{"formula": "AuKCsP", "sg": "No. 40", "xc": "GGA-PBEsol", "unit cell volume [Å³]": 492.0, "number of formula units Z": 4}
{"formula": "CCl3F3Pb", "sg": "No. 12", "xc": "HSE06+D3", "unit cell volume [Å³]": 818.0, "number of atoms in the cell": 32}
{"formula": "CSiO4", "sg": "C2221", "xc": "GGA-PBE", "unit cell volume (24 atoms) [Å³]": 253.4, "volume per atom [Å³]": 10.56}
{"formula": "InSi6", "sg": "No. 63", "xc": "r²SCAN", "cell volume V [Å³]": 541.5, "number of formula units Z": 4, "volume per atom [Å³]": 19.34}
{"formula": "TlNa2PO4", "sg": "No. 121", "xc": "HSE", "conventional cell volume [Å³]": 236.1, "number of atoms in the cell": 16}
{"formula": "AlScIn4N6", "sg": "No. 8", "xc": "GGA-PBE", "unit cell volume (Z = 2) [Å³]": 354.6, "volume per atom [Å³]": 14.78}
{"formula": "SnNa4Si2Se6", "sg": "No. 5", "xc": "r²SCAN", "volume of the conventional unit cell [Å³]": 649.0, "number of atoms in the cell": 26, "volume per atom [Å³]": 24.96}
{"formula": "Ta3SiBi2", "sg": "No. 12", "xc": "r2SCAN+rVV10", "volume of the unit cell (Z = 4) [Å³]": 521.8}